Computed values

Formula	Space group	Case	Theory	ρ$_{0λ}$ within the basal plane [10⁻¹⁶ Ω m²]	out-of-plane (c-axis) ρλ product [10⁻¹⁶ Ω m²]
alpha-NiS	P63/mmc	at 15 GPa	GGA-PBEsol	13.48	6.849
hcp Li	P63/mmc	-	GGA-PBEsol	9.501	10.01